First-principles data

| crystal | symmetry | case | method | remark | result |
|---|---|---|---|---|---|
| monoclinic Cu3Ag | No. 12 | - | r2SCAN | - | plasma frequency ωp 8.30 eV; r.m.s. Fermi speed 11.1 ×10⁵ m/s; resistivity–mean free path product (ρλ) 8.12 ×10⁻¹⁶ Ω m²; minimum plasma frequency 8.23 eV; ħω_p (max) 8.42 eV; best-axis ρλ 7.99 ×10⁻¹⁶ Ω m² |
| orthorhombic YMg4Cu | No. 65 | - | r2SCAN | - | density 3.15 g/cc; ΔE vs. competing phases -3 meV atom⁻¹; E_coh 2.61 eV atom⁻¹; D(EF) 0.49 per eV per atom |
| orthorhombic TbIrSe3 | No. 62 | - | HSE06 | 4f levels left out | calculated min. direct gap 0.97 eV; calculated band gap in the presence of spin-orbit coupling 0.91 eV |
| SiAsS | P-1 | +1.2% uniaxial strain along [100] | PET-MAD-S 1.6+D3(BJ) (machine-learned potential) | - | lowest zone-center optical phonon frequency (negative if imaginary) 101.7 cm⁻¹ |
| rhombohedral NbMo6 | No. 166 | - | r2SCAN | - | unit-cell parameter a 4.487 angstrom; c lattice constant 19.23 angstrom; density 9.935 g/cc; mean distance to the closest neighbouring atom 2.722 angstrom; separation of the closest pair of atoms 2.703 angstrom |
| Rb3Ac2NpS6 | C2/m | - | r2SCAN+rVV10 | - | largest spin magnetic moment in an atom-centered sphere 3.68 Bohr magnetons |
| rhombohedral Na2LiIrBr6 | No. 146 | - | r2SCAN+rVV10 shifted to the HSE06 gap | - | refractive index perpendicular to the c axis at 589 nm 1.98; refractive index for 589 nm light polarised parallel to the c-axis 1.95 |
| K5ThF9 | Cmc21 | - | r2SCAN | - | vibrational free energy at 50 K 35 meV atom⁻¹; vibrational free energy at 100 K 31 meV atom⁻¹; vibrational free energy at 200 K 12 meV atom⁻¹; vibrational free energy at 298 K -16 meV atom⁻¹; vibrational free energy at 600 K -147 meV atom⁻¹; vibrational free energy at 1000 K -378 meV atom⁻¹ |
| tetragonal Ag2ZnSiTe4 | No. 82 | - | PET-OMat-S (machine-learned potential) | - | cell volume per atom 31 Å^3/atom |
| triclinic CuFe(PO4)2 | No. 1 | - | r2SCAN+U | - | 3d orbital population per Cu atom (occupied states) 9.1; DOS-weighted average of E − EF over occupied Cu 3d states -3.96 eV; 3d orbital population per Fe atom (occupied states) 5.6; DOS-weighted average of E − EF over occupied Fe 3d states -5.81 eV; 3p orbital population per P atom (occupied states) 1.0; DOS-weighted average of E − EF over occupied P 3p states -5.15 eV |
| tetragonal AgGa5S8 | No. 111 | temperature: 600 K | r2SCAN | - | frequency at which the normalised accumulated lattice thermal conductivity for 100 nm crystallites reaches 50% 77 cm⁻¹; frequency at which the normalised accumulated lattice thermal conductivity for 100 nm crystallites reaches 90% 130 cm⁻¹ |
| AgCu5 | P4/mmm | +0.75% uniaxial strain along [110] | PBEsol | - | lowest zone-center optical phonon frequency (negative if imaginary) 82.43 cm⁻¹ |